orthorhombic Ca1 O5 Ti2 in Pbam, vacancy on the Ca sublattice | r²SCAN with HSE06 band edges (remark: further charges may be stable) | number of singly occupied orbitals in the +4 charge state 0.00 | number of singly occupied orbitals in the +2 charge state 2 | number of singly occupied orbitals in the -2 charge state 0.00
monoclinic F6 Ga1 Rh1 in C2/m | r²SCAN+rVV10 | Ga 4s orbital occupancy per atom 0.4 | barycentre of the filled part of the Ga 4s band referenced to the valence band edge Ev -7.82 eV | Ga 4p orbital occupancy per atom 0.5 | barycentre of the filled part of the Ga 4p band referenced to the valence band edge Ev -5.91 eV | Rh 4d orbital occupancy per atom 7.0 | barycentre of the filled part of the Rh 4d band referenced to the valence band edge Ev -1.87 eV
B2GaAl2N5 in I-4m2 | DFT (r2SCAN) (remark: doubtful) | hole eff. mass (directional harmonic avg.) 0.722 m₀
rhombohedral Al1 B2 Ga1 O6 in R-3 | DFT (r2SCAN) | DOS effective mass md* of the conduction band 1.3 m₀ | effective conduction band density of states (300 K) 3.6e+19 cm^-3 | energy separation to the next conduction band 1.26 eV | effective mass of holes 2.1 m₀ | mdh* 4.5 m₀ | VB effective density of states at 300 K 2.4e+20 cm^-3